Computed values

tetragonal Al4Cu3GaLa2 (P-4m2, no. 115) by r2SCAN -> imaginary part of the dielectric constant due to interband transitions at 3 eV 12, imaginary part of the dielectric constant due to interband transitions at 5 eV 9.4
tetragonal lanthanum niobate (LaNbO4) (I41/a, no. 88), vacancy on the lanthanum sublattice, in the growth environment that most promotes this defect by r2SCAN with HSE06 band edges (remark: further charges may be stable) -> defect formation enthalpy with the Fermi energy at midgap 1.90 eV